First-principles data

We ran DFT-HSE06 on Mg3SnSi2O8 in No. 12 ((100) in-plane biaxial strain of -2%) and found that its lattice constant a is 12.15 Å, its lattice constant b is 5.710 Å, its lattice constant c is 4.853 Å, its density is 3.724 g/cm³, its mean distance to the nearest neighbour is 1.768 Å and its shortest distance from O to its first shell of neighbours is 1.619 Å.

We ran r2SCAN+rVV10 with HSE06 band edges on P at the Se position in GaSe (gallium selenide) in No. 12 (Wyckoff position 4i (0.34, 0, 0.32), at the chemical potential limit that most favours the defect) and found that its formation energy with Fermi level in mid gap is 0.72 eV.

When conduction-band electrons in keutschite (AgCu2AsS4) is calculated with HSE06 with spin–orbit coupling, the highest power factor over relaxation time (300 K) is 6.5 ×10¹⁰ W/(m K² s), the highest power factor over relaxation time (600 K) is 18 ×10¹⁰ W/(m K² s) and the highest power factor over relaxation time (900 K) is 29 ×10¹⁰ W/(m K² s).

When Zn3Ga in No. 221 is calculated with DFT-r2SCAN, the interband ε2 (0.5 eV) is 81, the interband ε2 (0.75 eV) is 46, the interband ε2 (1 eV) is 31, the interband ε2 (1.25 eV) is 14, the interband ε2 (1.5 eV) is 8.8 and the interband ε2 (2 eV) is 15.

We ran r2SCAN+U on BaMnO2Br in No. 63 and found that its rms displacement at 298 K (Ba, a) is 0.092 Å, its rms displacement at 298 K (Ba, b) is 0.116 Å, its rms displacement at 298 K (Ba, c) is 0.102 Å, its rms displacement at 298 K (Mn, a) is 0.079 Å, its rms displacement at 298 K (Mn, b) is 0.141 Å and its rms displacement at 298 K (Mn, c) is 0.074 Å.

When AgZn3GaS5 in No. 1 is calculated with DFT-HSE06, the calculated least direct gap is 2.86 eV and the calculated band gap with spin-orbit coupling is 2.85 eV.

We ran r2SCAN+U on Ba3Co3(TeO6)(PO4)2 in P321 and found that its bulk modulus is 85 GPa.

When Mn2Co2IrPtAl2 in No. 115 is calculated with DFT-r2SCAN, the sizes of spin moments (with spin-orbit coupling, Mn) is 3.41 μB, the sizes of spin moments (with spin-orbit coupling, Co) is 1.35 μB, the sizes of spin moments (with spin-orbit coupling, Pt) is 0.21 μB and the net spin moment (with spin-orbit coupling) is 9.22 μB per formula unit.

When NaGaAlF7 in No. 63 (NM calculation) is calculated with r2SCAN+rVV10, the volume is 10.1 Å³ per atom.

When ZnIn2Te2Se2 in No. 5 is calculated with r2SCAN+rVV10, the elastic constant (C11) is 82.8 GPa, the elastic constant (C12) is 28.4 GPa, the elastic constant (C13) is 11.3 GPa, the elastic constant (C22) is 46.6 GPa, the elastic constant (C23) is 24.5 GPa and the elastic constant (C33) is 56.5 GPa.

We ran r2SCAN+rVV10 with HSE06 band edges on I-42d CuAlTe2(001) on P-4m2 InGaAs2(001) [zincblende (100)], fit 4 (remark: not checked against measurements) and found that its valence offset (film less substrate) is 0.13 eV and its conduction offset (film less substrate) is 1.68 eV.

When the S vacancy in AgHg2GaS4 in No. 121 (at the defect's most favorable μ limit) is calculated with r2SCAN with HSE06 band edges (remark: further charges may be stable), the formation energy with Fermi level in mid gap is 0.94 eV.